Calculated properties

At the DFT-r2SCAN level, Ba2PdSn2 (space group C2/m) shows a Fermi-level DOS projected onto Ba 5d orbitals (per eV per Ba atom) of 0.30, a Fermi-level DOS projected onto Pd 4d orbitals (per eV per Pd atom) of 0.19, a Fermi-level DOS projected onto Sn 5s orbitals (per eV per Sn atom) of 0.008 and a Fermi-level DOS projected onto Sn 5p orbitals (per eV per Sn atom) of 0.42.
According to r2SCAN+rVV10, glassy Hf0.79Al0.21O1.7N0.13 (remark: a learned potential made the glass) has a vibrational specific heat (harmonic, T = 100 K) of 0.120 kJ/(kg K), a vibrational specific heat (harmonic, T = 150 K) of 0.181 kJ/(kg K), a vibrational specific heat (harmonic, T = 200 K) of 0.230 kJ/(kg K), a vibrational specific heat (harmonic, T = 250 K) of 0.268 kJ/(kg K), a vibrational specific heat (harmonic, T = 300 K) of 0.296 kJ/(kg K) and a vibrational specific heat (harmonic, T = 400 K) of 0.333 kJ/(kg K).
At the r2SCAN+rVV10 level, rhombohedral HfRu2Te6 (space group R-3m) shows a ΔHf of -0.4 eV/atom.
According to DFT-r2SCAN, monoclinic Mo4CoNi3Si4 (space group Pm) (fixed Ti4CoNi3Si4 cell) has a density of states within about 0.4 eV of the Fermi energy of 0.732 states/eV per atom.
At the DFT-r2SCAN level, Zr4Ir2N (space group Fd-3m) shows a modulus of rigidity of 79.4 GPa, a Young's modulus (Y) of 210 GPa, a Poisson's ratio ν of 0.32, a density of 10.6 g/cm^3, a bulk modulus (K) of 196 GPa and a universal anisotropy factor AU of 0.16.
At the DFT-r2SCAN level, rhombohedral ordered CaMg0.5Zn4.5 (space group R-3m) shows a NN Zn–Zn separation of 2.59 Å, a closest Ca–Zn contact distance of 3.09 Å and a closest Mg–Zn contact distance of 3.09 Å.
According to DFT-r2SCAN, orthorhombic La2IrS5 (space group Pbam) (remark: metallic, and in good metals electrons carry most of the heat) has a bulk/shear modulus ratio of 2.16, a vl of 4.67 km s⁻¹, a shear-wave speed cs of 2.50 km s⁻¹, a mean sound velocity vm of 2.79 km s⁻¹, a Debye characteristic temperature of 299 K and a minimum phonon thermal conductivity of 0.70 W/(m·K).
At the DFT-r2SCAN level, quartz-type germania shows a closest Ge–O contact distance of 1.74 Å.
According to r2SCAN+rVV10 shifted to the HSE06 gap, triclinic NiIn2Se4 (space group P1) has a long-wavelength index of refraction of 2.72, a high-frequency relative permittivity of 7.39, an optical constant n at 589 nm of 3.17, a double refraction at long wavelengths of 0.173, a birefringence at 589 nm of 0.152 and a direct optical absorption onset E_onset at 1 μm⁻¹ of 1.83 eV.
According to DFT-r2SCAN, cubic CsPbBO3 (space group P2_13) has an energy above the convex hull of 4 meV per atom, a cohesive energy of 5.07 eV/atom, a density of 5.14 g/cm^3 and a formation energy with SOC of -1.993 eV/atom.
According to r2SCAN+rVV10, the monoclinic ZrSnF6(010) surface (space group P2/c) (outermost layer Sn, subsurface 2 F, from the bulk band edges) has an E_vac − E_VBM of 6.3 eV.
At the DFT-r2SCAN level, monoclinic Sr5La6Nb4O24 (space group C2/c) shows a La 5d orbital occupancy per atom of 1.1, an occupied La 5d band center relative to the valence band maximum of -2.31 eV, a La 4f orbital occupancy per atom of 0.2, an occupied La 4f band center relative to the valence band maximum of -1.38 eV, a Nb 4d orbital occupancy per atom of 2.5 and an occupied Nb 4d band center relative to the valence band maximum of -3.24 eV.
According to DFT-r2SCAN, tetragonal AgCu2SiS4 (space group I-42m) has a modulus of rigidity of 23.3 GPa, a Young's modulus (Y) of 63.6 GPa, a Poisson's ratio ν of 0.37, a density of 4.35 g/cm^3, a bulk modulus (K) of 79.0 GPa and a universal anisotropy factor AU of 1.1.
According to r2SCAN+U, orthorhombic vanadium dioxide (space group Pmn2_1) (remark: not an altermagnet) has a degree of spin polarisation of a current flowing in the best direction of 0.00 %, a maximum altermagnetic spin splitting of 0.00 eV and a mean altermagnetic band splitting of 0.000 eV.
According to r2SCAN shifted to the HSE06 gap, Sc4TiO4Se4 (space group C2/m) has a long-wavelength index of refraction of 3.37, a high-frequency relative permittivity of 11.3, an optical constant n at 589 nm of 3.01, a double refraction at long wavelengths of 1.589, a birefringence at 589 nm of 0.514 and a direct optical absorption onset E_onset at 1 μm⁻¹ of 0.79 eV.
At the DFT-HSE06 level, hexagonal Sr5(AsO4)3(O2) (space group P6_3/m) shows a calculated Eg (one spin channel) of 5.77 eV.
According to DFT-r2SCAN, orthorhombic indium(III) oxide (space group Pbcn) (uniaxial [010] strain of -0.75%) has a static k value of 14.
At the r2SCAN+rVV10 level, I-42d ZnSnAs2(100) on P-4m2 AlInP2(001) [zincblende (100)], fit 4 shows a shortest interatomic distance across the interface of 2.32 Å.
According to r2SCAN+rVV10, monoclinic ThTl4Po4 (space group C2/m) has an energy above the convex hull of 16 meV per atom, a cohesive energy of 3.37 eV/atom, a density of 9.16 g/cm^3 and a formation energy with SOC of -0.429 eV/atom.
At the DFT-PBEsol level, monoclinic PbCdSn2Se4 (space group P2/m) (+0.8% isotropic strain within the (001) plane) (remark: without LO-TO splitting) shows a top zone-centre optical mode of 151 1/cm.
According to HSE03, monoclinic TaWCu2 (space group Pm) has a lowest zone-centre optic mode frequency (negative when imaginary) of 68.90 1/cm.
At the r2SCAN+U level, tetragonal La3AcCu2O8 (space group P4mm) shows a closest Cu–O contact distance of 2.01 Å, a closest La–O contact distance of 2.38 Å and a closest Ac–O contact distance of 2.44 Å.
According to r2SCAN+rVV10, the PtCoO2(0001)/AlGaN2(100) [wurtzite (11-20)] interface has a shortest interatomic distance across the interface of 2.08 Å and an interface dipole Δ of -0.114 eV.
At the DFT-HSE06 level, monoclinic Bi2CoMnO6 (space group C2/c) shows a calculated minimum vertical gap between the valence and conduction bands of 2.30 eV and a calculated electronic band gap Eg with SOC included of 1.95 eV.
According to DFT-r2SCAN, hexagonal Zr4InC2Bi (space group P-6m2) has a density of states at the Fermi energy of 0.27 per eV per atom.
At the DFT-r2SCAN level, cubic uranium trisilicide (space group Pm-3m) shows a density of states at the Fermi energy of 0.46 per eV per atom.
At the DFT-r2SCAN level, orthorhombic NaCd3O4 (space group Cmmm) shows a modulus of rigidity of 43 GPa and a Young's modulus (Y) of 115 GPa.
At the PBEsol+DMFT at 600 K with a fixed double counting, paramagnetic level, Hf2Ti3Co2Pd13 (space group P4/mmm) (double counting: fixed, bands: pbesol, kelvin: 600) shows a calculated paramagnetic-phase band gap from dynamical mean-field theory of 0.0 eV, a DMFT mass enhancement of 2.05, a Sommerfeld coefficient γ per formula unit from DMFT of 52.8 mJ/(mol K²), a largest persistent on-site moment along one axis in the paramagnetic DMFT solution of 0.73 μB and a max. local √⟨m_z²⟩ (DMFT) of 1.62 μB.
According to DFT-r2SCAN, orthorhombic Pr3Ag4Sn4 (space group Immm) (remark: 4f levels left out) has a calculated energy band gap of 0.0 eV.
At the DFT-PBEsol level, monoclinic Cu2ZrSeS2 (space group Cm) shows a mean atomic volume of 19 Å³ per atom.
At the r2SCAN+rVV10 level, orthorhombic Cs2LiHfSb2 (space group Ibam) shows a ΔHf of -0.6 eV/atom.
According to DFT-HSE06, monoclinic K2Pu2ZrSe6 (space group C2/m) has a calculated minimum vertical gap between the valence and conduction bands of 2.07 eV.